| compound | space group | case | experiment | method | remark | result |
|---|---|---|---|---|---|---|
| monoclinic V$_3$O$_5$F$_3$ | Cc | - | - | r2SCAN+U | - | bulk modulus 63 GPa |
| Ca3FeCl8 | C222 | - | - | r2SCAN+U+rVV10 | - | site moments (Fe) 3.62 μB |
| orthorhombic HfGe$_2$SiO$_8$ | Pmmn | - | - | GAM | doubtful: it includes the strain energy of another functional's geometry | formation energy -1.9 eV per atom |
| rhombohedral Ni(ClO$_4$)$_2$ (nickel perchlorate) | R$\bar{3}$ | - | - | r2SCAN+rVV10 | - | effective density of valence states at 300 K 3.4e+21 per cm³; distance to the next valence band of its spin 0.17 eV; distance to the valence top of the other spin 0.12 eV |
| tetragonal VRbCs$_2$OF$_5$ | I4mm | - | - | r2SCAN+U | - | volume 19 Å³ per atom |
| cubic magnesium peroxide | - | -1.5% uniaxial deformation along [001] | - | HSE06 hybrid DFT | - | lowest optical phonon at the zone centre (negative if imaginary) 226.0 cm⁻¹ |
| hexagonal HfI$_3$ (hafnium triiodide) | P6$_3$/mcm | - | - | PBEsol + spin-orbit coupling | - | superconducting gap 0.035 meV; London penetration depth 100 nm; coherence length 1600 nm; Sommerfeld coefficient with phonon enhancement 7.2 mJ/(K² mol of formula units); states of both spins at Fermi level 0.53 per eV per atom; plasma energy 2.3 eV |
| monoclinic NiV$_2$O$_6$ (nickel metavanadate) | C2/c | - | - | r2SCAN+U | - | highest mode slope 5.2 cm-1/GPa; highest mode Gruneisen parameter 0.38; least Gruneisen parameter of modes from 50 cm-1 -3.1; bulk modulus 70 GPa |
| hexagonal CoTa$_6$As$_2$ | P$\bar{6}$2m | - | - | r2SCAN meta-GGA | - | absorption of a small sphere in water (400 to 700 nm) 12 μm²/μm³; absorption of a small sphere in water (700 to 1350 nm) 4.4 μm²/μm³ |
| tetragonal InMn$_2$AgTe$_4$ | I$\bar{4}$2m | (001) biaxial strain, ε = -1.5% | - | GGA-PBEsol | - | lowest optical phonon at the zone centre (negative if imaginary) 34.43 cm⁻¹ |
| Cs2UI4Br2 | P-1 | - | - | r2SCAN+U | - | energy above hull 10 meV/atom; density 4.75 g/cm³ |
| tetragonal V$_2$U$_3$Li$_2$O$_{15}$ | I4$_1$/amd | - | - | r2SCAN meta-GGA | - | volume 15 Å³ per atom |
| BaS3 | P-421m | - | - | r2SCAN and r2SCAN+rVV10 | - | refractive indices for light polarised (across c) 2.417; refractive indices for light polarised (along c) 2.267 |
| rock-salt lithium chloride | - | - | static permittivity = 11.989 (300 K) | r2SCAN0 | - | static dielectric constant 12 |
| Y2Zn5Ge | Cmcm | - | - | r2SCAN meta-GGA | - | interband ε2 (3 eV) 17; interband ε2 (5 eV) 8.5 |
| monoclinic SnMgBr$_4$ | P2/m | - | - | r2SCAN+rVV10 | - | volume 30 Å³ per atom |
| orthorhombic Cu$_2$Y$_3$ | Cmmm | - | - | r2SCAN meta-GGA | - | shear modulus 21 GPa; Young's modulus 56 GPa |
| tetragonal GaV$_2$Ta | P4/mmm | - | - | MS-PBEl | - | calculated band gap 0.0 eV |
| rhombohedral K$_3$SbSeS$_3$ | R3c | - | - | r2SCAN+rVV10 shifted to the HSE06 gap | - | refractive index at 589 nm (across c) 2.12; refractive index at 589 nm (along c) 2.21 |
| tetragonal InAg$_2$CaS$_4$ | I$\bar{4}$2m | - | - | PBEsol+SOC | - | density of states within about 0.2 eV of the Fermi level 0.166 states/eV per atom |
| tetragonal TiZrSb | I4/mmm | - | - | r2SCAN meta-GGA | - | net magnetic moment 0.0 μB per atom |
| hexagonal ordered W$_{0.75}$Mo$_{0.25}$S$_2$ | P$\bar{6}$m2 | - | - | r2SCAN+rVV10 | - | highest phonon frequency 473 cm-1; mean phonon frequency 288 cm-1; Debye temperature of the mean phonon frequency 552 K; widest phonon gap 45 cm-1; zero point energy 53.5 meV/atom; isochoric specific heat at 298 K 0.278 J/(g K) |
| trigonal Sn$_2$Ba$_3$SbO$_9$ | P$\bar{3}$m1 | - | - | r2SCAN meta-GGA | - | formation energy -2.4 eV per atom |
| Mg2CuGa | P21/m | - | - | r2SCAN meta-GGA | - | absorption of a small sphere in water (400 to 700 nm) 10 μm²/μm³; absorption of a small sphere in water (700 to 1350 nm) 3.8 μm²/μm³ |
| orthorhombic SnCuPd$_2$ | Pmmn | - | - | r2SCAN meta-GGA | - | formation energy -0.4 eV per atom |
| rhombohedral Al$_2$LiNaO$_4$ | R$\bar{3}$m | SL with (m, n) = (2, 2) | - | r2SCAN meta-GGA | - | volume 9 Å³ per atom |
| (0001)-oriented rhombohedral Ni$_3$Co surface | R$\bar{3}$m | Ni-terminated, with Co beneath | - | r2SCAN meta-GGA | - | work function 4.8 eV |
| La11Al12O35 | Amm2 | - | - | r2SCAN meta-GGA | - | net magnetic moment 0.0 μB per atom |
| La2CuSi | Pmmm | - | - | MACE-MPA-0 (machine-learned potential) | doubtful: it relaxed to a cell whose proportions differ from the given one's by over 8% | lowest optical phonon at the zone centre (negative if imaginary) 48.01 cm⁻¹ |
| orthorhombic CdZrHfC | Amm2 | +1.12% shear deformation between [100] and [010] | - | r2SCAN meta-GGA | - | mean distance to the nearest neighbour 2.396 Å; shortest distance from Zr to its first shell of neighbours 2.243 Å; longest distance from Zr to its first shell of neighbours 2.331 Å |
| C3H11AlOSi | C2/c | electrons | - | HSE06 + spin-orbit coupling | - | Seebeck coefficient at 900 K (doping 1e+18 per cm³) -647 μV/K; Seebeck coefficient at 900 K (doping 1e+19 per cm³) -448 μV/K; Seebeck coefficient at 900 K (doping 1e+20 per cm³) -253 μV/K; Seebeck coefficient at 900 K (doping 1e+21 per cm³) -71 μV/K |
| CaAu2In5 | Immm | - | - | r2SCAN meta-GGA | - | mean Bader basin volume (Ca) 16.2 Å³; mean Bader basin volume (Au) 28.8 Å³; mean Bader basin volume (In) 23.7 Å³ |